Computed values

RPBE gives the (010) surface of NaSrFe4As4 (Cmmm) a DFT-RPBE adsorption energy E$_{ads}$ of H of 0.08 eV, a *OH adsorption energy ΔE from RPBE of -1.23 eV and a RPBE adsorption energy of H relative to that of OH of 1.31 eV.